{"formula": "AgBSe₂", "sg": "No. 122", "case": "(110) face, 4.0 Å slab", "xc": "HSE06+BSE", "E_b^exc of the direct-exciton ground state [eV]": 1.236, "lowest optically allowed excitonic transition energy [eV]": 2.213}
{"formula": "Hf5TiIn4", "sg": "P4/mmm", "xc": "r2SCAN", "remark": "metallic, and in good metals electrons carry most of the heat", "K/G": 1.99, "speed of sound (longitudinal) [km s⁻¹]": 4.04, "transverse elastic wave velocity v_t [km s⁻¹]": 2.21, "average speed of sound [km s⁻¹]": 2.47, "θ_D [K]": 266, "κ_min [W m⁻¹ K⁻¹]": 0.62}